First-principles data

At the GFN1-xTB (tight binding) level, TiMo3Se7Te in P3m1 (remark: doubtful: it relaxed to a cell whose proportions differ from the given one's by over 8%) shows a cell volume (Z = 1) of 239.2 Å³ and a volume per atom of 19.94 Å³.
At the optB88-vdW level, rock salt TiC shows a conventional cell volume of 81.43 Å³ and a number of formula units Z of 4.
At the r2SCAN meta-GGA level, Li2CrOCl5 in Cm shows a cell volume (18 atoms) of 402.0 Å³.
At the EAM (force field) level, Mg1 Pb1 in Pmma (remark: doubtful: it relaxed to a cell whose proportions differ from the given one's by over 8%) shows a unit cell volume (4 atoms) of 102.7 Å³.
At the HSE06 hybrid DFT level, BaBeSe2 in I-42d shows a volume of the unit cell of 399.7 Å³ and a number of atoms in the cell of 16.
According to r²SCAN+rVV10, Sc3InO in Pm-3m has a cell volume of 86.25 Å³ and a number of formula units Z of 1.
According to PBE+D3(BJ), S1 Se1 Ti1 in P3m1 has a unit cell volume of 57.96 Å³ and a number of atoms in the cell of 3.
At the r²SCAN+rVV10 level, Sm4Cu5P7 in I-42m shows a volume of the unit cell of 554.2 Å³ and a number of atoms in the cell of 32.
At the r2SCAN meta-GGA level, In8Bi4SeS3 in C222 shows a volume of the unit cell of 862.9 Å³, a number of formula units Z of 2 and a volume per atom of 26.96 Å³.
At the HISS level, Ag1 Cu1 In2 in Pm shows a unit-cell volume of 78.04 Å³ and a number of formula units Z of 1.
At the r²SCAN+rVV10 level, Nb1 Rb1 Se2 in P6$_3$/mmc shows a conventional cell volume of 189.3 Å³ and a number of formula units Z of 2.
According to HSE03, Al3 Ga1 Ge2 La6 in C2 has a unit cell volume of 681.5 Å³ and a number of atoms in the cell of 24.
At the LAK level, Mg1 Mo1 Ti2 in P4/mmm shows a unit cell volume (4 atoms) of 73.22 Å³.
At the r2SCAN meta-GGA level, Ti2MoPb in P4/mmm shows a cell volume (4 atoms) of 71.36 Å³.
At the PET-MAD-S 1.6 (machine-learned potential) level, Sn1 V1 W4 in Amm2 shows a unit cell volume of 193.1 Å³ and a number of formula units Z of 2.
According to PET-OMat-S (machine-learned potential), B3 AlAs has a unit-cell volume (Z = 4) of 188.4 Å³ and a volume per atom of 23.55 Å³.
According to r²SCAN+D3(BJ), O3 Sb2 in C2/m has a volume of the unit cell of 152.2 Å³ and a number of formula units Z of 2.
At the r²SCAN+D3(BJ) level, BeBr2 in Ibam shows a cell volume V (Z = 4) of 316.8 Å³ and a volume per atom of 26.40 Å³.
At the DFT-LDA level, Ca1 Sr1 in P4/mmm shows a volume of the unit cell of 86.03 Å³ and a number of formula units Z of 1.
At the HSE06 hybrid DFT level, CaLa2Ni2 in P2/m shows a cell volume of 135.6 Å³, a number of atoms in the cell of 5 and a volume per atom of 27.11 Å³.
According to r2SCAN meta-GGA, C2 Ta1 Ti1 in Pmmn has a unit cell volume of 85.54 Å³, a number of atoms in the cell of 8 and a volume per atom of 10.69 Å³.
At the GFN1-xTB (tight binding) level, Al1 B5 P6 in Amm2 shows a cell volume V of 422.3 Å³ and a number of formula units Z of 2.
According to PET-OMat-S (machine-learned potential), TcP3 in Pnma has a volume of the conventional unit cell of 247.6 Å³ and a number of atoms in the cell of 16.
At the r2SCAN meta-GGA level, LiHgN in F-43m shows a volume of the conventional unit cell of 161.8 Å³ and a number of atoms in the cell of 12.